First-principles data

MgTl2C2 in P-3m1 | PET-OMAD-S (machine-learned potential) | unit cell volume (Z = 1) 82.63 Å³
Y2Zr4Zn3N3 in C2/c | DFT (r2SCAN) | volume of the unit cell 810.7 Å³ | number of atoms in the cell 48